- Ag3SF in R3: DFT (PBEsol) volume of the unit cell (hexagonal axes, Z = 3) 277.9 Å³
- Nb2Si in P-62m: r²SCAN+SOC volume of the unit cell 148.2 Å³, number of formula units Z 3
- Cd3HgSn4Se4 in P3m1: DFT (PBEsol) volume of the unit cell 302.9 Å³, number of formula units Z 1, volume per atom 25.24 Å³
- W5CoRu5Pt in Imm2: r2SCAN meta-GGA volume of the unit cell (24 atoms) 344.3 Å³
- CaSb2SnO6 in R3: rMS-RPBEl (remark: doubtful) volume of the unit cell (hexagonal axes) 523.3 Å³, number of formula units Z 3, volume per atom 17.44 Å³
- Ag7Cu8GaAl16S32 in Cm: r²SCANh volume of the unit cell (Z = 2) 2529 Å³
- HfPtSe4 in P2/m: PBE+D3(BJ) volume of the unit cell (6 atoms) 134.5 Å³, volume per atom 22.42 Å³
- ScGeF7 in P21/m: r2SCAN meta-GGA volume of the unit cell 219.1 Å³, number of formula units Z 2, volume per atom 12.17 Å³
- (ClO2F)4(Cl2) in P-1: r²SCAN+rVV10 volume of the unit cell 307.6 Å³, number of formula units Z 1, volume per atom 17.09 Å³
- Co3IrN in Pm-3m: DFT (PBEsol) volume of the unit cell (Z = 1) 51.72 Å³, volume per atom 10.34 Å³
- CuGa2SiN4 in P-6m2: MACE-MPA-0 (machine-learned potential) volume of the unit cell 83.85 Å³, number of formula units Z 1
- Y2Nb2C3 in C2/m: r2SCAN meta-GGA volume of the unit cell 219.8 Å³, number of formula units Z 2, volume per atom 15.70 Å³